Computed values

| compound | space group | theory | V/N [Å³/atom] |
|---|---|---|---|
| Cs₂MgI₂Br₂ | I4/mmm | r2SCAN+rVV10 | 42.1 |
| CoAg | R3̄m | EAM (force field) | 14.3 |
| Bi₂Cu₂Se₅ | C2/m | r2SCAN+rVV10 | 25.1 |
| CoBe₄Al | F4̄3m | r2SCAN meta-GGA | 8.7 |
| Rb2Ag2F5 | P4/mmm | r2SCAN meta-GGA | 18.0 |
| Li₂MgCdP₂ | P4̄m2 | revTPSS | 18.3 |
| Fe4Al11 | P-1 | r2SCAN meta-GGA | 13.6 |
| CsNa₄LiLu₁₀O₁₈ | C2/m | r2SCAN meta-GGA | 15.2 |